DFT results

| compound | symmetry | system | method | quadrupole splitting (QS) at the Au site [mm/s] |
|---|---|---|---|---|
| lithium gold antimonide Li2AuSb | F-43m, no. 216 | Au-197 Moessbauer spectrometry | DFT (r2SCAN) | 0.00 |
| YAuZnIn intermetallic | F-43m, no. 216 | Au-197 Moessbauer spectrometry | DFT (r2SCAN) | 0.00 |
| MgTiAuZn | F-43m | 197Au Mössbauer spectrum | DFT (r2SCAN) | 0.00 |